DFT results

Within r²SCAN, AgAsO₃ in R-3, No. 148 is found to have an elastic tensor component C11 of 258 GPa, an elastic tensor component C12 of 113 GPa, an elastic tensor component C13 of 66.4 GPa, an elastic tensor component C33 of 179 GPa, an elastic tensor component C44 of 8.6 GPa and an elastic tensor component C14 of 8.7 GPa. CoFe₂V₃P₆O₂₄ in P1, No. 1 was studied in r2SCAN+U, where its elastic tensor component C44 equals 53.6 GPa, its elastic tensor component C55 equals 44.8 GPa, its elastic tensor component C66 equals 49.2 GPa, its elastic tensor component C14 equals 9.7 GPa, its elastic tensor component C15 equals 3.3 GPa and its elastic tensor component C16 equals 2.5 GPa. Within r²SCAN, Ti3Pd4Sb4 in I-42m is found to have an elastic tensor component C11 of 155 GPa, an elastic tensor component C12 of 101 GPa, an elastic tensor component C13 of 97.7 GPa, an elastic tensor component C33 of 153 GPa, an elastic tensor component C44 of 50.0 GPa and an elastic tensor component C66 of 54.8 GPa. Within r2SCAN+U, ZnSc2VO6 in P1 is found to have an elastic tensor component C11 of 306 GPa, an elastic tensor component C12 of 153 GPa, an elastic tensor component C13 of 92.1 GPa, an elastic tensor component C22 of 268 GPa, an elastic tensor component C23 of 82.3 GPa and an elastic tensor component C33 of 212 GPa. Within r²SCAN, ZrGeO₄ in I4₁/amd, No. 141 is found to have an elastic tensor component C11 of 371 GPa, an elastic tensor component C12 of 81.9 GPa, an elastic tensor component C13 of 147 GPa, an elastic tensor component C33 of 441 GPa, an elastic tensor component C44 of 90.6 GPa and an elastic tensor component C66 of 40.2 GPa. KUO₁₁N₃ in C2/c, No. 15 was studied in r²SCAN, where its elastic tensor component C46 equals -2.5 GPa. Within r2SCAN+rVV10, Bi₂Sr₂S₅ in P-3m1, No. 164 is found to have an elastic tensor component C11 of 93.9 GPa, an elastic tensor component C12 of 26.7 GPa, an elastic tensor component C13 of 23.9 GPa, an elastic tensor component C33 of 46.9 GPa, an elastic tensor component C44 of 23.8 GPa and an elastic tensor component C14 of -11.0 GPa. Bi₄Pd₄La in I4/m, No. 87 was studied in r2SCAN+rVV10, where its elastic tensor component C16 equals 9.7 GPa. Within r2SCAN+rVV10, C6H10Cl2Cu2N2O2 in C2/c (remark: elastically unstable) is found to have an elastic tensor component C44 of 0.7 GPa, an elastic tensor component C55 of 5.3 GPa, an elastic tensor component C66 of 5.2 GPa, an elastic tensor component C15 of -4.7 GPa, an elastic tensor component C25 of 2.2 GPa and an elastic tensor component C35 of 2.1 GPa. Cs4HfSe4 in I-42m was studied in r2SCAN+rVV10, where its elastic tensor component C11 equals 27.6 GPa, its elastic tensor component C12 equals 11.9 GPa, its elastic tensor component C13 equals 10.3 GPa, its elastic tensor component C33 equals 40.4 GPa, its elastic tensor component C44 equals 1.7 GPa and its elastic tensor component C66 equals 8.7 GPa. Within r²SCAN, Rb₂UO₂Cl₄·2H₂O in P-1, No. 2 is found to have an elastic tensor component C24 of 0.0 GPa, an elastic tensor component C25 of 2.2 GPa, an elastic tensor component C26 of 0.8 GPa, an elastic tensor component C34 of -1.0 GPa, an elastic tensor component C35 of -1.3 GPa and an elastic tensor component C36 of -0.7 GPa. Within r2SCAN+U+rVV10, VFeO₄ in P-1, No. 2 is found to have an elastic tensor component C44 of 42.4 GPa, an elastic tensor component C55 of 53.9 GPa, an elastic tensor component C66 of 56.5 GPa, an elastic tensor component C14 of -8.7 GPa, an elastic tensor component C15 of -16.6 GPa and an elastic tensor component C16 of -19.3 GPa.